Simulation summary

Formula & Symmetry & Theory & Result \\
\hline
HfMnTe$_4$ & P-3m1 & rev-vdW-DF2 & unit cell volume 163.9 Å³; number of atoms in the cell 6; volume per atom 27.31 Å³ \\
CuGeAsS & Pmn2$_1$ & DFT-r2SCAN & unit cell volume 160.7 Å³; number of atoms in the cell 8 \\
AgInCdSiSe4 & I-4 & DFT-r2SCAN & cell volume V (Z = 2) 461.2 Å³; volume per atom 28.83 Å³ \\
Y$_3$ScP$_4$ & R3m & DFT-r2SCAN & unit cell volume (hexagonal axes) 570.0 Å³; number of atoms in the cell 24 \\
Pb3CGe2 & P-4m2 & MACE-MPA-0 (machine-learned potential) & unit cell volume (Z = 2) 323.7 Å³; volume per atom 26.98 Å³ \\
Au$_2$Bi$_2$O$_2$SSe & P4mm & BEEF-vdW & cell volume 155.3 Å³; number of atoms in the cell 8; volume per atom 19.41 Å³ \\
In3AlN2P2 & Cmm2 & DFT-r2SCAN & cell volume 299.1 Å³; number of formula units Z 2; volume per atom 18.69 Å³ \\
MgLa4Ag2Zn & C2/m & DFT-r2SCAN & unit cell volume (16 atoms) 453.4 Å³ \\
RbTaOI2Br2 & #5 & SevenNet-l3i5+D3(BJ) (machine-learned potential) & unit cell volume (Z = 2) 431.5 Å³ \\
MgCd$_2$Mn$_3$Te$_6$ & P4/mmm & DFT-PBEsol & volume of the conventional unit cell 296.9 Å³; number of atoms in the cell 12 \\
Ca$_3$InN & Pm-3m & DFT-r2SCAN & unit cell volume 119.5 Å³; number of formula units Z 1 \\
PrNi9In2 & P4/mbm & DFT-r2SCAN & cell volume V 328.3 Å³; number of formula units Z 2 \\
ordered Ba$_{0.5}$Sr$_{1.5}$MgP$_2$ & Cm & DFT-PBEsol & conventional cell volume (20 atoms) 539.9 Å³ \\
BPS$_4$ (boron thiophosphate) & I222 & r²SCAN+rVV10 & unit cell volume 260.4 Å³; number of atoms in the cell 12; volume per atom 21.70 Å³ \\
Y$_2$GeS & R-3m & PET-OMat-S (machine-learned potential) & conventional cell volume (hexagonal axes) 282.4 Å³; number of formula units Z 3; volume per atom 23.53 Å³ \\
SiSb$_4$Se$_7$ & P-3m1 & BEEF-vdW & unit cell volume 339.8 Å³; number of atoms in the cell 12 \\